DFT results

Mg3WS6 in Fm-3m / PBEsol / volume of the conventional unit cell 841.5 Å³ / number of formula units Z 4 / volume per atom 21.04 Å³
NbLaO4 in P-4m2, no. 115 / PBEsol / unit-cell volume 73.95 Å³ / number of atoms in the cell 6 / volume per atom 12.33 Å³
U3Si2C2 in I4/mmm, no. 139 / PBEsol / cell volume V (Z = 2) 214.8 Å³ / volume per atom 15.35 Å³
CsNa2SbS4 in I-42m / r²SCAN / unit cell volume (16 atoms) 481.6 Å³ / volume per atom 30.10 Å³
AlGeTe2 in R-3m, no. 166 / r²SCAN / cell volume (hexagonal axes, Z = 3) 306.7 Å³
HfSnO3 in R3m, no. 160 / HSE06 / conventional cell volume (hexagonal axes) 216.1 Å³ / number of formula units Z 3 / volume per atom 14.41 Å³
TiSn2O4 in P42/mbc, no. 135 / r²SCAN / unit-cell volume (Z = 4) 432.7 Å³
InLa3O6 in Ia-3, no. 206 / r²SCAN+rVV10 / unit-cell volume (Z = 8) 1352 Å³
BaBi2O6 in P-31m / PBEsol / volume of the unit cell (9 atoms) 156.0 Å³
Sn2CdPbSeS3 in Cm, no. 8 / LDA / unit cell volume 377.1 Å³ / number of atoms in the cell 16
Hf2In3C4 in P63/mmc / r²SCAN / unit cell volume 268.2 Å³ / number of atoms in the cell 18
GaHf4P in I422, no. 97 / r²SCAN+D3(BJ) / conventional cell volume (12 atoms) 219.4 Å³
NaH3Se2O6 in P21/c / BEEF-vdW / unit cell volume 325.0 Å³ / number of atoms in the cell 24
Mn3CaO4 in Pmn21, no. 31 / r²SCAN / unit cell volume (16 atoms) 221.9 Å³
TaTiO4 in P-4m2, no. 115 / r²SCAN / unit cell volume (Z = 1) 61.53 Å³
RuSr3O6 in C2/m, no. 12 / MACE-MPA-0 (machine-learned potential) / cell volume V 303.5 Å³ / number of atoms in the cell 20
Al2NiCo2Ti in Amm2, no. 38 / r²SCAN / volume of the conventional unit cell (Z = 2) 143.7 Å³
Zn6TiSc in P-6m2, no. 187 / r²SCAN / volume of the unit cell (Z = 1) 121.4 Å³
TlHBr2 in I4/mcm / PET-OMat-S (machine-learned potential) / unit-cell volume 475.9 Å³ / number of formula units Z 4
CaP3NOF18 in P1 / r²SCAN+rVV10 / cell volume V 332.2 Å³ / number of formula units Z 1
β-brass (ZnCu) / PBE / cell volume V 26.14 Å³ / number of atoms in the cell 2
Al2PtNi5 in I4/mmm, no. 139 / PET-OMat-S (machine-learned potential) / unit-cell volume (Z = 2) 191.6 Å³ / volume per atom 11.98 Å³
Cu3AsSe4 in I-42m / LDA / unit cell volume (16 atoms) 331.5 Å³
delta-PbCsI3 / PBEsol / unit cell volume 875.0 Å³ / number of atoms in the cell 20 / volume per atom 43.75 Å³